Ti$_{2}$VSi$_{3}$ [#38]
functional: DFT-PBEsol
atomic volume: 13.7 Å³/atom

ScAlSe3 [Ama2], electrons as charge carriers
functional: HSE06 + spin-orbit coupling
(S²σ/τ)_max at T = 300 K: 12 ×10¹⁰ W/(m K² s)
(S²σ/τ)_max at T = 600 K: 32 ×10¹⁰ W/(m K² s)
(S²σ/τ)_max at T = 900 K: 47 ×10¹⁰ W/(m K² s)

CsAcSnS$_{4}$ [#11]
functional: r2SCAN+rVV10
number of electrons in occupied 5p states per Cs atom: 6.0
Cs 5p-band center vs. VBM (occupied states): -7.48 eV
number of electrons in occupied 6d states per Ac atom: 1.7
number of electrons in occupied 5f states per Ac atom: 0.5
Ac 5f-band center vs. VBM (occupied states): -2.86 eV
number of electrons in occupied 5s states per Sn atom: 1.1

ScVSbO$_{6}$ [#15]
functional: r2SCAN+U shifted to the HSE06 gap
calculated offset of the absorption onset above the band gap: 0.08 eV
optical absorption edge at 10 μm⁻¹ (direct transitions only): 2.90 eV
direct absorption coefficient at 589 nm: 0.00 per μm
limiting efficiency of a 0.5-micrometre-thick solar cell based on the direct absorption spectrum: 6.4 %

SrCo$_{2}$O$_{3}$ [#65], [001]–[010] shear strain: +1.12%
functional: PET-OMat-S (machine-learned potential)
strain energy: 0.358 meV atom⁻¹
shearing stress (τ): 0.494 GPa

CsCdSbCl$_{6}$ [#149]
functional: PET-OMat-S (machine-learned potential)
elastic stiffness c44: 4.84 GPa
ν$_{H}$: 0.339
aggregate compressional wave velocity V$_{P}$: 2.587 km s⁻¹
v$_{t}$ (polycrystal): 1.277 km s⁻¹
θ$_{D}$^el: 128.4 K

Sr$_{2}$Pt$_{3}$AuGe$_{4}$ [#115], In incorporated on the Au sublattice, 1 of 4 replaced
functional: HISS
DOS within ~0.4 eV of E$_{F}$: 0.318 states/eV per atom

GaHfS [#129]
functional: DFT-r2SCAN
real dielectric function ε$_{1}$(633 nm): 5.8
ε″(633 nm): 10

Er$_{2}$Cu(SeO$_{4}$)$_{2}$(TeO$_{3}$)$_{2}$ [#2]
functional: r2SCAN+U
E$_{form}$: -1.77 eV per atom

Ca$_{6}$MgPd$_{2}$ [#71]
functional: DFT-r2SCAN
3d-projected local density of states at the Fermi level per eV per calcium atom: 0.57
4d-projected local density of states at the Fermi level per eV per palladium atom: 0.093

TaCoIrNi [Pmmm]
functional: PET-OMat-S (machine-learned potential)
frequency of the lowest Γ-point optical mode (negative values denote imaginary frequencies): 119.8 1/cm

ordered CaCd$_{0.5}$Zn$_{0.5}$S$_{2}$ [#25]
functional: SOGGA
E$_{form}$: -1.18 eV per atom

YAl$_{2}$N$_{3}$ [#36]
functional: DFT-r2SCAN
P$_{s}$: 97.6 μC cm⁻²
upper bound on the polarization switching barrier: 158 meV atom⁻¹
upper bound to the double-well depth of the polar distortion: 158 meV atom⁻¹
intrinsic coercive field E$_{c}$ (upper bound): 33.8 MV/cm
E$_{nonpolar}$ − E$_{polar}$: 158 meV atom⁻¹

Cu(001)–baryte-type BaSO$_{4}$(001) interface
functional: r2SCAN+rVV10 with HSE06 band edges
n-SBH: 3.82 eV

Tl$_{2}$PbNpCl$_{8}$ [#10]
functional: r2SCAN+rVV10
cohesive energy (E$_{coh}$): 3.56 eV per atom
D$_{calc}$: 5.01 g cm⁻³

SrHg$_{2}$O$_{2}$Cl$_{2}$ [#14], Cl vacancy, on the 4e position, fractional coordinates 0.46, 0.6, 0.11
functional: DFT-HSE06
remark: further charges may be stable
trap level E$_{t}$ − E$_{v}$ (+/−): 2.98 eV
trap depth E$_{c}$ − E$_{t}$ (+/−): 0.10 eV

SrGeN [#129]
functional: DFT-r2SCAN
E$_{form}$: -0.68 eV per atom

YNbO$_{2}$(TeO$_{3}$)$_{2}$ [#64]
functional: DFT-r2SCAN
remark: has imaginary modes
wavenumber of the most imaginary phonon mode: -72 1/cm
largest phonon frequency in the Brillouin zone: 949 1/cm

SrCaCuO$_{2}$Cl$_{2}$ [#107]
functional: r2SCAN+U
number of electrons in occupied 3d states per Cu atom: 9.2
Cu 3d-band center vs. VBM (occupied states): -3.62 eV
number of electrons in occupied 2p states per O atom: 5.3
O 2p-band center vs. VBM (occupied states): -2.46 eV
number of electrons in occupied 3p states per Cl atom: 5.7
Cl 3p-band center vs. VBM (occupied states): -3.20 eV

blödite (Na$_{2}$Mg(SO$_{4}$)$_{2}$·4H$_{2}$O)
functional: DFT-r2SCAN
V$_{zz}$(Na): -0.65 ×10²¹ V/m²
Na quadrupolar asymmetry parameter η$_{Q}$: 0.23
magnitude of C$_{Q}$(Na): 1.65 MHz
highest-frequency Na NQR line: 0.830 MHz
V$_{zz}$(Mg): -0.65 ×10²¹ V/m²
Mg quadrupolar asymmetry parameter η$_{Q}$: 0.25

Ac2AuIrO8 [P-1]
functional: DFT-r2SCAN
mean net atomic charge of Au from Bader analysis: 1.09 e
mean net atomic charge of Ac from Bader analysis: 2.36 e
mean net atomic charge of Ir from Bader analysis: 2.36 e
mean net atomic charge of O from Bader analysis: -1.02 e

calcium metasilicate (CaSiO$_{3}$) [#12]
functional: DFT-r2SCAN
incompressibility K: 84.9 GPa
expt.: CaSiO3 (perovskite, Pm-3m): bulk modulus = 246 GPa (third-order Birch-Murnaghan fit, X-ray diffraction compression)

LaAg$_{3}$P$_{2}$S$_{8}$ [#15]
functional: DFT-r2SCAN
one-dimensional rms displacement of Ag atoms at 298 K: 0.166 Å
one-dimensional rms displacement of La atoms at 298 K: 0.118 Å
one-dimensional rms displacement of P atoms at 298 K: 0.113 Å
one-dimensional rms displacement of S atoms at 298 K: 0.133 Å

HfZr$_{3}$N [#221]
functional: PBEsol + spin-orbit coupling
electron-phonon resistivity at 300 K: 27.0 μΩ-cm

Nb$_{2}$Ir$_{2}$GaSb [#122], Ge incorporated on the Sb sublattice
functional: r2SCAN with HSE06 band edges
trap level E$_{t}$ − E$_{v}$ (0/−): 0.01 eV
trap depth E$_{c}$ − E$_{t}$ (0/−): 0.97 eV

Cu$_{3}$TaTe$_{2}$S$_{2}$ [#35], T = 300 K
functional: DFT-r2SCAN
lattice thermal conductivity along the a axis: 5.1 W m-1 K-1
lattice thermal conductivity along the b axis: 4.8 W m-1 K-1
κ$_{lat}$ (c axis): 4.2 W m-1 K-1

KBa$_{2}$IrO$_{4}$ [#139]
functional: DFT-r2SCAN
energy above the convex hull: 18 meV atom⁻¹
cohesive energy (E$_{coh}$): 4.96 eV per atom
D$_{calc}$: 6.64 g cm⁻³
energy of formation including the spin-orbit interaction: -2.043 eV per atom

Tm$_{2}$Pt [#62]
functional: DFT-r2SCAN
stiffness coefficient c$_{11}$: 111 GPa
stiffness coefficient c$_{12}$: 58.7 GPa
stiffness coefficient c$_{13}$: 60.8 GPa
stiffness coefficient c$_{22}$: 130 GPa
stiffness coefficient c$_{23}$: 66.9 GPa
stiffness coefficient c$_{33}$: 130 GPa

NiCu$_{26}$Ge$_{3}$ [#6]
functional: DFT-PBEsol
E$_{form}$: 0.00 eV per atom

La$_{2}$AgAl$_{6}$Si$_{4}$ [#166]
functional: DFT-r2SCAN
number of electrons in occupied 3p states per Al atom: 2.0
E$_{F}$-referenced center of mass of the occupied Al 3p partial DOS: -4.29 eV
number of electrons in occupied 3p states per Si atom: 3.1
E$_{F}$-referenced center of mass of the occupied Si 3p partial DOS: -3.22 eV

YPdF$_{5}$ [#2]
functional: DFT-r2SCAN
hydrostatic pressure coefficient of the energy gap: -38.7 meV/GPa
calculated band gap volume deformation potential: 0.72 eV
calculated slope of the minimum direct gap vs. ln(V/V$_{0}$): 0.22 eV
incompressibility K: 18.7 GPa

Sr$_{2}$Ca$_{2}$As$_{2}$O [#139], T = 600 K
functional: r2SCAN+rVV10
single-grain lattice thermal conductivity κ$_{l}$ (a axis, 100 nm grain): 1.9 W m-1 K-1
intragrain lattice thermal conductivity along b for a grain size of 100 nm: 1.9 W m-1 K-1
lattice contribution to the thermal conductivity along c within one grain of size 100 nm: 1.2 W m-1 K-1